Calculations on orthorhombic ZrCuB in No. 47 with r²SCAN yield a magnetic moment of 0.00 μB/formula unit.